Within r²SCAN, AgMg2Pd5 (space group Pbam) is found to have a mean Bader atomic volume of magnesium of 5.5 Å^3, a mean Bader atomic volume of palladium of 19.1 Å^3 and a mean Bader atomic volume of silver of 17.8 Å^3.
Al7C7NaSc2 (space group P-6m2) was studied in r²SCAN, where its heat of formation equals -0.39 eV per atom.
Within r²SCAN, Mo3Ru (space group Pm-3n) is found to have a mean Bader atomic volume of molybdenum of 14.6 Å^3 and a mean Bader atomic volume of ruthenium of 17.1 Å^3.
Within r²SCAN, Au2Mn2Pd3 (space group C2/m) is found to have a DOS(EF) of 0.38 per eV per atom.
The scandium 2p core state in BiS6Sc3 (space group P21/m) (reference: scandium, in space group 194) was studied in r²SCAN, where its core-level binding energy referenced to the VBM equals 399.45 eV, its shift in binding energy equals 1.15 eV, its ΔBE (initial-state contribution) equals -0.04 eV and its final-state contribution to the core-level shift equals 1.19 eV.
Br6CsNaPu (space group P-31c) was studied in HSE06, where its calculated minimum direct band gap equals 2.34 eV.
A S atom occupying an O lattice site complexed with a Si monovacancy in quartz (O2Si) (space group P3221) was studied in HSE06 (remark: S_O–v_Si(-4) may not be converged; shallow levels aren't counted), where its lowest charge at which the defect is stable equals -4 e.
Within r²SCAN, Au5Y2Zn5 (space group Pmmm) is found to have a small-sphere absorption in water over the 400–700 nm range of 25 μm²/μm³ and a small-sphere absorption in water over the 700–1350 nm range of 3.9 μm²/μm³.
GeNbTa (space group Pnma) was studied in r²SCAN, where its bulk modulus B0 equals 198 GPa.
Mg2N6Nb3V (space group P63/mcm) (double counting: fixed, bands: pbesol, kelvin: 600) was studied in PBEsol+DMFT at 600 K with a fixed double counting, paramagnetic, where its DMFT gap in the paramagnetic phase equals 0.0 eV, its DFT+DMFT mass enhancement factor equals 1.50, its γ per formula unit (DMFT) equals 14.9 mJ/(mol K²), its largest screened local moment along one axis from paramagnetic DMFT equals 0.60 Bohr magnetons and its largest equal-time local moment ⟨m_z²⟩^(1/2) from dynamical mean-field theory (DMFT) equals 1.78 Bohr magnetons.
Within r²SCAN, HfRh6Ge3P (space group P-6m2) is found to have a spectral reflectance R(λ) at 450 nm of 50 %, a spectral reflectance R(λ) at 550 nm of 52 %, a spectral reflectance R(λ) at 633 nm of 52 % and a spectral reflectance R(λ) at 650 nm of 52 %.
amorphous Sb29Ge9Te62 was studied in r2SCAN+rVV10 (remark: a learned potential made the glass), where its electronic dielectric constant equals 18.4 and its εs equals 42.5.
KOTl (space group C2/m) was studied in r²SCAN, where its mean polar LO phonon energy equals 40 meV.
skutterudite As3Co (space group Im-3) was studied in revPBE, where its heat of formation equals -0.23 eV per atom.
The (100) surface of CaNbO3 (space group Pnma) was studied in GGA-PBEsol, where its workfunction equals 2.92 eV.
Within r2SCAN+rVV10, B1 MgO(100) covered by cubic CoAl(100) is found to have a shortest film–substrate distance of 2.02 Å and an interface dipole potential of 2.42 eV.
Within r2SCAN+U, CoF9K3Zn2 (space group P-3m1) is found to have an energy above the convex hull of 1 meV per atom and a volumetric mass density of 3.97 g/cm^3.
Mo2O4Zn (space group P1) was studied in r2SCAN+U shifted to the HSE06 gap, where its calculated absorption onset relative to the band gap equals 0.60 eV, its direct absorption onset at α = 10 μm⁻¹ equals 3.72 eV, its direct absorption coefficient at 589 nm equals 0.00 per μm and its maximum theoretical PV efficiency for a 0.5-micrometer-thick absorber (direct absorption only) equals 3.4 %.
Within r²SCAN, Cs2SSb2SeTe2 (space group P1) is found to have a lowest zone-center optical phonon frequency (negative if imaginary) of 13.04 1/cm, an average high-frequency dielectric constant of 5.594 and an isotropically averaged refractive index n(λ → ∞) of 2.365.
Interstitial H in Ga2O3 (space group Pbcn) (in the growth that favours it most) was studied in r2SCAN with HSE06 band edges, where its defect formation energy at mid-gap equals 0.73 eV.
Within r²SCAN, BiO2Pr2 (space group I4/mmm) is found to have a DOS at EF with SOC of 0.16 per eV per atom.
Within r2SCAN with HSE06 band edges, a Cl atom occupying an O lattice site in GeO6Se2 (space group Pa-3) is found to have an emission FWHM at 300 K for hole capture in charge state 0 of 0.67 eV.
Ba2CrNbO6 (space group P63/mmc) was studied in r²SCAN, where its Curie–Weiss θ equals -337 K.
Within r²SCAN, BCl6Sc4 (space group Pbam) is found to have an imaginary part of the interband dielectric function at 3 eV of 1.7 and an imaginary part of the interband dielectric function at 5 eV of 1.3.